DFT results

When NbFe₄Au [F-43m] is calculated with DFT (r2SCAN), the unit cell volume is 324.2 Å³ and the number of formula units Z is 4. When WO₃ [P6/mmm] is calculated with PBEsol+SOC, the unit cell volume (4 atoms) is 42.49 Å³. When BaCuTeF [P4/nmm] is calculated with r2SCANh, the unit cell volume is 184.2 Å³ and the number of atoms in the cell is 8. We ran HISS on CdHgSTe [R3m] and found that its unit cell volume (hexagonal axes) is 713.2 Å³ and its number of formula units Z is 6. We ran DFT (PBEsol) on TiP₄ [Cmmm] and found that its unit cell volume (10 atoms) is 156.7 Å³. We ran DFT (PBEsol) on MgLa₂ZrO₆ [R-3] and found that its unit cell volume (hexagonal axes) is 389.3 Å³ and its number of atoms in the cell is 30. We ran DFT (r2SCAN) on Pu₃Cu₂Si₃ [Cmcm] and found that its unit cell volume (Z = 4) is 609.0 Å³ and its volume per atom is 19.03 Å³. We ran vdW-DF3-opt1 on BaCoRhGe₂ [I-4m2] and found that its unit cell volume is 198.8 Å³, its number of formula units Z is 2 and its volume per atom is 19.88 Å³. When CrMo₇S₁₆ [P-6m2] is calculated with r2SCAN+rVV10, the unit cell volume (Z = 1) is 429.4 Å³. We ran hybrid DFT (HSE06) on RbAuF6 [R-3m] and found that its unit cell volume (hexagonal axes) is 423.8 Å³, its number of formula units Z is 3 and its volume per atom is 17.66 Å³. We ran DFT (r2SCAN) on Ta2O5 [P6/mmm] and found that its unit cell volume is 145.0 Å³, its number of formula units Z is 1 and its volume per atom is 20.71 Å³. When BaPd₂P₂ [P4/mmm] is calculated with DFT (PBEsol), the unit cell volume is 99.66 Å³ and the number of atoms in the cell is 5. When Hf₆CN₅ [C2/m] is calculated with DFT (PBE), the unit cell volume (24 atoms) is 283.5 Å³. We ran DFT (r2SCAN) on Nd₆TcO₁₂ [R-3] and found that its unit cell volume (hexagonal axes, 57 atoms) is 862.4 Å³. We ran MACE-MPA-0 (machine-learned potential) on ZrTa2 [Fd-3m] and found that its unit cell volume (24 atoms) is 486.8 Å³. When bcc Fe is calculated with DFT (PBE), the unit cell volume is 22.92 Å³, the number of atoms in the cell is 2 and the volume per atom is 11.46 Å³. We ran r2SCAN+U on CsFe(CO₃)₂ [R-3] and found that its unit cell volume (hexagonal axes, Z = 3) is 422.7 Å³. We ran MACE-MPA-0+D3(BJ) (machine-learned potential) on AgH₄SbO₄ [P2/m] and found that its unit cell volume (Z = 1) is 105.9 Å³. When WAl2Cu [P4/mmm] is calculated with DFT (PBEsol), the unit cell volume is 56.14 Å³ and the number of formula units Z is 1. When Nb₃As₂P [Imm2] is calculated with MACE-MPA-0 (machine-learned potential), the unit cell volume (Z = 4) is 403.3 Å³. When Cd₃Zn₃Se₃TeS₂ [Cm] is calculated with DFT (PBEsol), the unit cell volume is 594.2 Å³ and the number of atoms in the cell is 24. We ran DFT (r2SCAN) on LaYbSe₂S [Cmc2₁] and found that its unit cell volume (20 atoms) is 517.2 Å³ and its volume per atom is 25.86 Å³. We ran DFT (PBE) on Ni3Au5 [P4mm] and found that its unit cell volume is 122.3 Å³ and its number of formula units Z is 1. When HfZr2S6 [P-3m1] is calculated with DFT (LDA), the unit cell volume (Z = 1) is 161.9 Å³ and the volume per atom is 17.99 Å³. When NaBa₂RuH₅ [I4mm] is calculated with DFT (r2SCAN), the unit cell volume (18 atoms) is 272.0 Å³. When ScCuGe [P6₃mc] is calculated with DFT (PBE), the unit cell volume (6 atoms) is 99.60 Å³ and the volume per atom is 16.60 Å³. We ran DFT (r2SCAN) on Hg₄SeS₃ [Pmn2₁] and found that its unit cell volume is 430.4 Å³, its number of formula units Z is 2 and its volume per atom is 26.90 Å³. We ran MACE-MPA-0 (machine-learned potential) on AgScO2 [R3m] and found that its unit cell volume (hexagonal axes, 12 atoms) is 164.2 Å³. When TaAgAl [Imma] is calculated with hybrid DFT (HSE06), the unit cell volume is 195.7 Å³ and the number of atoms in the cell is 12. When Co2IrSi6 [Immm] is calculated with DFT (PBE), the unit cell volume is 246.5 Å³ and the number of formula units Z is 2. We ran MS2 on HgAsSb [P3m1] and found that its unit cell volume (Z = 1) is 73.05 Å³ and its volume per atom is 24.35 Å³. We ran DFT (r2SCAN) on Ag₂NiF₆ [P4₂/mnm] and found that its unit cell volume is 239.4 Å³ and its number of formula units Z is 2.